DFT results

Calculations on HfSiO4 (F-43m) with SevenNet-0 (machine-learned potential) yield a unit cell volume of 559.7 Å³, a number of atoms in the cell of 24 and a volume per atom of 23.32 Å³.
With PW91, we obtain for KZn2Ga2 (P4/nmm) a unit cell volume of 220.6 Å³ and a number of formula units Z of 2.
Calculations on CsPmCdTe3 (Cmcm) with r²SCAN+rVV10 yield a volume of the unit cell (Z = 4) of 911.8 Å³.
With DFT-PBEsol, we obtain for K2HfF6 (P-62m) a unit cell volume of 122.3 Å³, a number of atoms in the cell of 9 and a volume per atom of 13.59 Å³.
With DFT-PBE, we obtain for TaVP (Pnma) a unit cell volume (Z = 4) of 168.0 Å³.
With DFT-PBEsol, we obtain for Pd3Al (P63/mmc) a unit cell volume of 114.3 Å³, a number of atoms in the cell of 8 and a volume per atom of 14.29 Å³.
Calculations on ZnGeN2 (P3m1) with vdW-DF-cx yield a volume of the unit cell of 47.30 Å³ and a number of atoms in the cell of 4.
With DFT-r2SCAN, we obtain for IrBiSe (P213) a unit-cell volume of 255.4 Å³ and a number of atoms in the cell of 12.
Calculations on Mn5Si3-type Zr5Si3 (P63/mcm) with r²SCANh yield a unit cell volume (Z = 2) of 307.0 Å³.
Calculations on RbBF4 (I-4) with r²SCAN+rVV10 yield a unit cell volume of 168.0 Å³ and a number of atoms in the cell of 12.
Calculations on PbFCl-type LaSeF with DFT-r2SCAN yield a conventional cell volume (Z = 2) of 123.8 Å³ and a volume per atom of 20.63 Å³.
Calculations on ZrSiC2 (P63mc) with DFT-PBEsol yield a cell volume of 105.1 Å³ and a number of atoms in the cell of 8.
With DFT-HSE06, we obtain for ZrNbFe2P2 (Pmn21) a conventional cell volume of 155.2 Å³ and a number of formula units Z of 2.
With r²SCAN+rVV10, we obtain for YFeB2O6 (R-3) (remark: not the ground state) a unit-cell volume (hexagonal axes) of 308.4 Å³ and a number of atoms in the cell of 30.
With SevenNet-l3i5+D3(BJ) (machine-learned potential), we obtain for 3R-MoS2 (R3m) a unit cell volume (hexagonal axes, 9 atoms) of 156.1 Å³.
With DFT-PBEsol, we obtain for Fe4Pd4Ni5 (I4/m) a unit cell volume (Z = 2) of 315.8 Å³.
Calculations on brannerite-type CdV2O6 (C2/m) with r²SCAN+D4 yield a volume of the conventional unit cell of 211.9 Å³ and a number of formula units Z of 2.
Calculations on Cs3La3Te2S4 (P1) with TM yield a unit cell volume (Z = 1) of 430.1 Å³.
Calculations on GaS (R-3m) with rev-vdW-DF2 yield a unit-cell volume (hexagonal axes) of 262.1 Å³, a number of formula units Z of 6 and a volume per atom of 21.84 Å³.
Calculations on La2PtTiS6 (Fm-3m) with DFT-r2SCAN yield a cell volume V (40 atoms) of 849.5 Å³.
With DFT-r2SCAN, we obtain for Hf3Co2Pd (P4/mmm) a unit cell volume (6 atoms) of 99.90 Å³.
With r²SCAN+rVV10, we obtain for Gd2IrHg (P4/mmm) a unit cell volume of 91.56 Å³, a number of atoms in the cell of 4 and a volume per atom of 22.89 Å³.
With PET-OMAD-S (machine-learned potential), we obtain for Ag2ScGaSSe3 (P1) a volume of the conventional unit cell (8 atoms) of 196.1 Å³.
Calculations on C6S8 (P-1) with r²SCAN+D4 yield a volume of the unit cell (14 atoms) of 270.8 Å³.